* bismutocolumbite (bismuth niobate): HSE06 unit cell volume (Z = 4) 335.5 Å³, volume per atom 13.98 Å³
* AgSrBaAs [F-43m, No. 216]: PET-MAD-S 1.6 (machine-learned potential) unit-cell volume (16 atoms) 489.8 Å³
* Cd3Hg3Se2Te3S [Cm]: r2SCAN volume of the conventional unit cell (Z = 2) 756.7 Å³
* Ba2La4As3N2 [I4/mmm]: r2SCAN cell volume 624.7 Å³, number of atoms in the cell 22, volume per atom 28.40 Å³
* InSb2P3S12 [I-4, No. 82]: r²SCAN+rVV10 volume of the conventional unit cell 907.9 Å³, number of formula units Z 2
* Ga2SeS [P6_3mc, No. 186]: PBE+D3(BJ) unit cell volume 185.9 Å³, number of formula units Z 2
* Zn3Ni3Ge2 [Pm, No. 6]: PBEsol unit cell volume 99.89 Å³, number of formula units Z 1
* Mn2NiHg2 [I4/mmm]: r2SCAN unit cell volume (10 atoms) 168.8 Å³
* Pt7LuCa2P3 [I-4m2, No. 119]: r2SCAN unit cell volume (Z = 2) 450.8 Å³, volume per atom 17.34 Å³
* AlLiSi5 [Cmc2_1, No. 36]: r2SCAN volume of the conventional unit cell 558.9 Å³, number of formula units Z 4, volume per atom 19.96 Å³
* CuSbTe [I4_1md, No. 109]: r2SCAN unit cell volume 341.6 Å³, number of atoms in the cell 12, volume per atom 28.47 Å³
* In2NSb [Pmc2_1, No. 26]: PBEsol+D3(BJ) unit cell volume 182.4 Å³, number of formula units Z 2
* COS (carbonyl sulfide) [R3m, No. 160]: PET-OMat-S+D3(BJ) (machine-learned potential) unit cell volume (hexagonal axes) 191.1 Å³, number of formula units Z 3, volume per atom 21.24 Å³
* LiNbO3-type ZnTiO3 [R3c]: rigid-ion Morse (force field) cell volume V (hexagonal axes, Z = 6) 303.5 Å³
* ZnLiZrSc [P4mm, No. 99]: r²SCAN+D3(BJ) unit-cell volume 75.18 Å³, number of formula units Z 1
* SnPtSe4 [P3m1]: PBE+rVV10L conventional cell volume (Z = 1) 146.4 Å³
* NdMgNi4H4 [Pmn21]: r2SCAN cell volume 200.8 Å³, number of formula units Z 2
* HgBaTe2 [I-42d, No. 122]: r²SCAN+rVV10 volume of the unit cell (16 atoms) 586.2 Å³
* SnSc2S [R-3m, No. 166]: PET-MAD-S 1.6 (machine-learned potential) cell volume V (hexagonal axes, Z = 3) 248.4 Å³, volume per atom 20.70 Å³
* ordered Ba1.5Ca0.5Pd [C2/m, No. 12]: r²SCAN+rVV10 conventional cell volume (24 atoms) 987.1 Å³
* rocksalt scandium nitride [Fm-3m, No. 225]: HISS unit-cell volume (8 atoms) 90.00 Å³
* zinc metagermanate ilmenite: r2SCAN unit cell volume (hexagonal axes) 295.8 Å³, number of atoms in the cell 30, volume per atom 9.860 Å³
* In5As3S2O [Pmm2, No. 25]: SOGGA conventional cell volume (Z = 1) 301.0 Å³
* Sb3Te4 [P6_3/m, No. 176]: SG4 cell volume V (14 atoms) 426.6 Å³
* TcBaP [P4/nmm, No. 129]: r2SCAN unit-cell volume (6 atoms) 166.5 Å³
* Nb3AsP2 [Cm, No. 8]: PET-MAD-S 1.6 (machine-learned potential) volume of the conventional unit cell 396.1 Å³, number of formula units Z 4
* VTiN2 [P6_3/mmc, No. 194]: r2SCAN volume of the unit cell 72.96 Å³, number of formula units Z 2
* NiW [R-3m, No. 166]: SevenNet-l3i5 (machine-learned potential) unit cell volume (hexagonal axes) 83.10 Å³, number of atoms in the cell 6
* rocksalt indium nitride [Fm-3m, No. 225]: r2SCAN conventional cell volume (8 atoms) 101.0 Å³, volume per atom 12.63 Å³
* CuCl5 [P2/m, No. 10]: r²SCAN+rVV10 unit cell volume 140.1 Å³, number of formula units Z 1
* InBi2SbTe6 [Imm2, No. 44]: MACE-MPA-0 (machine-learned potential) unit cell volume (Z = 2) 672.8 Å³
* Ni4GeSi3 [Pm]: PW91 cell volume V 102.0 Å³, number of atoms in the cell 8